## tetragonal Mo2RuAl [#99]
TM results
remark: doubtful: it includes the strain energy of another functional's geometry
formation energy: -0.13 eV per atom

## BaAuGaSn2 [I4mm]
optB86b-vdW results
formation energy: -0.61 eV per atom